Simulation summary

rhombohedral Ir4Ru(10-11) surface [R-3m, no. 166], 7.0 Å thick film by DFT (LDA) -> work function φ 5.30 eV
rhombohedral AlPdMgBa(11-20) surface [R3m, no. 160], 11.2 Å thick film by DFT-HSE06 -> work function φ 2.99 eV